DFT results

Mo3Ti4 (No. 148) was studied in r²SCAN, where its density equals 7.08 g/cm³, its energy above competing phases equals 25 meV/atom, its cohesive energy equals 5.17 eV/atom and its states at Fermi level equals 1.16 per eV per atom. Within r²SCAN, InScBa3N4 (No. 11) is found to have a density of 5.09 g/cm³, an energy above competing phases of 85 meV/atom, a cohesive energy of 4.43 eV/atom and a states at Fermi level of 0.17 per eV per atom. AuHgGa2 (Cmcm) was studied in r²SCAN, where its density equals 11.34 g/cm³, its mean distance to the nearest neighbour equals 2.737 Å, its lattice constant a equals 3.990 Å, its lattice constant b equals 9.857 Å, its lattice constant c equals 7.995 Å and its mean distance from the Hg site to its 13 nearest neighbours equals 3.159 Å. amorphous Zr39Ti35Si26 oxide was studied in r²SCAN+rVV10 (remark: a learned potential made the glass), where its density equals 4.060 g/cm³, its Young's modulus equals 108.902 GPa, its mean coordination of the cations equals 5.410, its mean bond length equals 1.962 Å and its formation energy equals -3.330 eV/atom. Within r²SCAN+rVV10, amorphous Ca0.36B0.35Al0.29O1.32 (remark: a learned potential made the glass) is found to have a density of 2.72 g/cm³. Experiment gives NbF4 (I4/mmm) a density of 4.01 g/cm³ (powder, directly observed density) and a = 4.081 Å (SnF4 type). niobium tetrafluoride (No. 139) was studied in r²SCAN+rVV10, where its density equals 4.350 g/cm³, its mean distance to the nearest neighbour equals 1.939 Å, its lattice constant a equals 4.068 Å, its lattice constant c equals 7.794 Å and its mean distance from the Nb site to its 6 nearest neighbours equals 1.981 Å. Within r²SCAN, LiMgGaAlPbBi (P3m1) is found to have a density of 5.49 g/cm³, an energy above competing phases of 312 meV/atom, a cohesive energy of 2.43 eV/atom and a states at Fermi level of 0.30 per eV per atom. Cs12PdIr3F28 (Immm) was studied in r²SCAN, where its density equals 5.17 g/cm³, its energy above competing phases equals 0 meV/atom and its cohesive energy equals 3.83 eV/atom. amorphous Cu0.73La0.27 was studied in r²SCAN (remark: a learned potential made the glass), where its density equals 7.477 g/cm³, its mean coordination equals 11.2, its mean bond length equals 2.905 Å and its formation energy equals -0.0941 eV/atom. Within r²SCAN+rVV10, Sc2MgO4 (No. 227) is found to have a density of 3.56 g/cm³, an energy above competing phases of 51 meV/atom and a cohesive energy of 6.70 eV/atom. amorphous Si0.57Y0.27Al0.16O1.785 was studied in r²SCAN+rVV10 (remark: a learned potential made the glass), where its density equals 3.30 g/cm³. ThLuGe2 (No. 63) was studied in r²SCAN, where its density equals 9.20 g/cm³, its energy above competing phases equals 34 meV/atom, its cohesive energy equals 5.35 eV/atom and its states at Fermi level equals 0.36 per eV per atom. amorphous Sb21Te47Se32 was studied in r²SCAN+rVV10 (remark: a learned potential made the glass), where its density equals 5.470 g/cm³, its Young's modulus equals 18.953 GPa, its mean coordination equals 2.417, its mean bond length equals 2.731 Å and its formation energy equals -0.018 eV/atom. Within r²SCAN, double perovskite tricalcium tungstate is found to have a density of 5.18 g/cm³, an energy above competing phases of 8 meV/atom and a cohesive energy of 6.19 eV/atom. Within r²SCAN, Pd3Se8 (No. 148) is found to have a density of 6.67 g/cm³, an energy above competing phases of 32 meV/atom, a cohesive energy of 3.19 eV/atom and a states at Fermi level of 0.58 per eV per atom. Experimentally, KPb2Cl5 (P21/c) has a density of 4.629 g/cm³ (monoclinic). Within r²SCAN, potassium lead chloride (No. 14) is found to have a density of 4.71 g/cm³, an energy above competing phases of -15 meV/atom and a cohesive energy of 3.25 eV/atom. Mg4STe2Se (Pm) was studied in HSE06, where its density equals 3.335 g/cm³, its mean distance to the nearest neighbour equals 2.574 Å, its lattice constant a equals 7.494 Å, its lattice constant b equals 4.331 Å, its lattice constant c equals 7.534 Å and its β of the conventional cell equals 109.3 °. ScCuSrF6 (No. 150) was studied in r²SCAN, where its density equals 4.05 g/cm³, its energy above competing phases equals 134 meV/atom and its cohesive energy equals 5.16 eV/atom. NbHfBaKO6 (No. 216) was studied in r²SCAN, where its density equals 6.59 g/cm³, its energy above competing phases equals -7 meV/atom and its cohesive energy equals 6.50 eV/atom. TiPd2Zn3 (P4mm) was studied in r²SCAN (remark: elastically unstable), where its density equals 8.71 g/cm³. Within r²SCAN, AlPt2Mg4Si (No. 187) is found to have a density of 6.52 g/cm³, an energy above competing phases of -13 meV/atom, a cohesive energy of 4.03 eV/atom and a states at Fermi level of 0.15 per eV per atom. Within r²SCAN+rVV10, TiNiBi (Pmma) (remark: elastically unstable) is found to have a density of 8.75 g/cm³. Experiment gives Nb5Ge3 (I4/mcm) a density of 8.55 g/cm³ (W5Si3 type, X-ray density). Nb5Ge3 (I4/mcm) was studied in r²SCAN, where its density equals 8.43 g/cm³, its energy above competing phases equals -39 meV/atom, its cohesive energy equals 6.01 eV/atom and its states at Fermi level equals 0.41 per eV per atom. TlSc2LaN (No. 123) was studied in r²SCAN, where its density equals 7.01 g/cm³, its cohesive energy equals 4.74 eV/atom and its states at Fermi level equals 0.513 per eV per atom.